Calculated properties

r²SCAN predicts that WMnIr2 (space group P4/mmm, tetragonal) has a shear modulus of 174 GPa, a Young's modulus of 433 GPa, a Poisson ratio of 0.24, a density of 18.4 g/cm³, a hydrostatic bulk modulus of 281 GPa and a universal anisotropy index of 0.46.